First-principles data

orthorhombic Hg2ZnS3 in Cmc2_1, orthorhombic by ensemble Monte Carlo (on r2SCAN's valleys corrected by HSE06) -> electron velocity roll-off from the peak field Ep to 2E_p 31 %, peak drift velocity vp of electrons 2.06 10⁷ cm/s, field required for 90% of maximum electron velocity 28 kV/cm, μe along the field (Monte Carlo) 810 cm²/Vs, threshold field Eth for peak electron velocity 36 kV/cm, average electron energy at 100 kV/cm 1.232 eV
tetragonal HgIn2Se4 in I-4, tetragonal by ensemble Monte Carlo (on r2SCAN's valleys corrected by HSE06) -> electron velocity roll-off from the peak field Ep to 2E_p 30 %, peak drift velocity vp of electrons 1.58 10⁷ cm/s, field required for 90% of maximum electron velocity 17 kV/cm, μe along the field (Monte Carlo) 830 cm²/Vs, threshold field Eth for peak electron velocity 22 kV/cm, average electron energy at 100 kV/cm 1.044 eV